{"compound": "monoclinic La8Co2Ru", "space_group": "C2/m", "method": "r²SCAN", "interband ε2 (0.5 eV)": 82, "interband ε2 (0.75 eV)": 57, "interband ε2 (1 eV)": 46, "interband ε2 (1.25 eV)": 37, "interband ε2 (1.5 eV)": 29, "interband ε2 (2 eV)": 20}
{"compound": "AgSbH2Cl8", "space_group": "C2/m", "method": "r2SCAN+rVV10", "energy above hull [meV/atom]": 7, "cohesive energy [eV/atom]": 2.56, "density [g/cm³]": 3.05, "formation energy with spin-orbit coupling [eV/atom]": -0.791}
{"compound": "melt-quenched amorphous HfO2-ZrO2 (molar ratio 89:11)", "method": "r2SCAN+rVV10", "remark": "a learned potential made the glass", "mean Born charge (Hf) [e]": 5.00, "mean Born charge (O) [e]": -2.51, "mean Born charge (Zr) [e]": 5.19}
{"compound": "monoclinic K2NpSe3", "space_group": "C2/m", "method": "r2SCAN+rVV10", "net moment [μB per atom]": 0.00}
{"compound": "monoclinic Y6N5", "space_group": "C2/m", "method": "r²SCAN", "energy of formation [eV per atom]": -1.77}
{"compound": "orthorhombic Sr5(BO3)3F", "space_group": "Pnma", "system": "neutral B vacancy (V_B), 4c site (0.22, 0.25, 0.61), under B-rich conditions", "method": "r²SCAN", "unrelaxed formation energy [eV]": 10.44, "change of net moment [μB]": 1}
{"compound": "amorphous La2Hf2O7", "system": "Mo on Hf's site", "method": "HSE", "remark": "this method missed its lab check; a learned potential made the glass", "standard deviation over sites of the vertical level above valence band (charge +2 to +1) [eV]": 0.21, "standard deviation over sites of the vertical level above valence band (charge +1 to +2) [eV]": 0.16, "standard deviation over sites of the vertical level above valence band (charge +1 to 0) [eV]": 0.35, "standard deviation over sites of the vertical level above valence band (charge 0 to +1) [eV]": 0.24, "standard deviation over sites of the vertical level above valence band (charge 0 to -1) [eV]": 0.27, "standard deviation over sites of the vertical level above valence band (charge -1 to 0) [eV]": 0.28}
{"compound": "monoclinic SRO (SrRuO3)", "space_group": "C2/m", "method": "r²SCAN", "mean phonon frequency (Sr) [cm-1]": 144, "mean phonon frequency (Ru) [cm-1]": 274, "mean phonon frequency (O) [cm-1]": 449}
{"compound": "trigonal BaZn2MgSi2O8", "space_group": "P-3", "method": "r²SCAN", "remark": "doubtful", "hole mass (harmonic mean over directions) [m_e]": 4.039}
{"compound": "tetragonal SrNi4Zn8", "space_group": "I4/mmm", "method": "r²SCAN", "states at the Fermi level per eV per atom of its element (Sr 4d)": 0.73, "states at the Fermi level per eV per atom of its element (Ni 3d)": 0.55, "states at the Fermi level per eV per atom of its element (Zn 3d)": 0.011}
{"compound": "trigonal Y2N", "space_group": "P-3m1", "method": "r2SCAN+rVV10", "log moment slope with log volume": 0.43, "hydrostatic bulk modulus [GPa]": 83.1}
{"compound": "trigonal ordered W0.75Mo0.25S0.75Se1.25", "space_group": "P3m1", "system": "biaxially strained by -2% in the (0001) plane", "method": "HISS", "theoretical smallest direct gap [eV]": 1.641}
{"compound": "orthorhombic SrCaSn", "space_group": "Pnma", "system": "n-type conduction", "method": "r2SCAN + SOC", "remark": "The undoped crystal's own electrons and holes change the coefficient by 10 μV/K or more up to 10¹⁸ per cm³ at 600 K and up to 10¹⁹ at 900 K, and the second set's often at heavier doping and lower temperature too. Those values hang on the gap, and on giving electrons and holes the same relaxation time. r2SCAN usually makes a gap too narrow. HSE06 gives these bands a gap of 0.64 eV", "highest power factor over relaxation time (300 K) [×10¹⁰ W/(m K² s)]": 8.5, "highest power factor over relaxation time (600 K) [×10¹⁰ W/(m K² s)]": 26, "highest power factor over relaxation time (900 K) [×10¹⁰ W/(m K² s)]": 44}
{"compound": "Cs2KRbCa4Sb4", "space_group": "I4mm", "system": "-1% uniaxial strain along [100]", "method": "MACE-MPA-0 (machine-learned potential)", "energy relative to the unstrained cell [meV/atom]": 0.417, "uniaxial stress, positive in tension [GPa]": -0.327}
{"compound": "monoclinic ordered Ba0.2Ca0.8Se", "space_group": "C2/m", "method": "r2SCAN+rVV10", "mean Bader basin volume (Ba) [Å³]": 26.0, "mean Bader basin volume (Ca) [Å³]": 14.2, "mean Bader basin volume (Se) [Å³]": 39.0}
{"compound": "monoclinic Cs2Sc2HfS6", "space_group": "C2/m", "method": "r2SCAN+rVV10", "mean electron mass [electron masses]": 0.74}